DFT results

With HSE06, we obtain for ZnInON (P3m1) a calculated band gap of 1.10 eV.

Calculations on interstitial O in TeOF$_2$ (P2$_1$) with r2SCAN+rVV10 with HSE06 band edges (remark: further charges may be stable) yield a transition level above valence band (0/-2) of 2.36 eV and a transition level below conduction band (0/-2) of 3.33 eV.

With HSE06, we obtain for MgTiGa2 (P4/mmm) (+0.8% uniaxial strain along [001]) a lowest optical phonon at the zone centre (negative if imaginary) of 152.1 cm⁻¹.

Calculations on Ca2ScMoO6 (C2/m) with HSE06 yield a calculated band gap of 1.52 eV.

Calculations on Zr$_2$NiRuBi$_2$ (I$\bar{4}$2d) with r2SCAN (remark: signs depend on the cell's orientation) yield an ions' part of the Pockels coefficient (r41) of 1.18 pm/V and an ions' part of the Pockels coefficient (r63) of 1.57 pm/V.

Calculations on Nb2BS (P63/mmc) with r2SCAN yield a permittivity at 633 nm (ε1) of 0.71 and a permittivity at 633 nm (ε2) of 13.

With HSE06 + SOC, we obtain for zinc tetraphosphide (ZnP$_4$) (P4$_1$2$_1$2) a undoped Seebeck coefficient (a, 900 K) of -139 μV/K and a undoped Seebeck coefficient (c, 900 K) of 561 μV/K.

Calculations on Mo$_2$Co (I4/mcm) with PBEsol (remark: without LO-TO splitting) yield a top optical phonon of 334 cm-1.